Ag2HgBr2I2 (C2), Cu substituting for Ag (site 1 of 2), 1 in 10
functional: GFN1-xTB (tight binding)
calculated largest energy gap near the Fermi level: 2.845 eV
calculated electronic gap between occupied and empty levels: 2.845 eV

monoclinic Mg4 Ni1 O5 (No. 12)
functional: revPBE0
calculated largest energy gap near the Fermi level: 6.040 eV
calculated electronic gap between occupied and empty levels: 6.040 eV
largest on-site spin moment: 1.702 μ_B

orthorhombic aluminum tetraoxycarbide (No. 36), As-for-Al substitution (AsAl) (site 3 of 3), 1 in 16
functional: B1WC
calculated largest energy gap near the Fermi level: 4.407 eV
calculated electronic gap between occupied and empty levels: 4.407 eV

tetragonal Se4 Sn1 Zn2 (No. 111), neutral Zn-on-Sn antisite (ZnSn), 28-atom cell
functional: r²SCAN
calculated largest energy gap near the Fermi level: 1.012 eV
calculated electronic gap between occupied and empty levels: 0.000 eV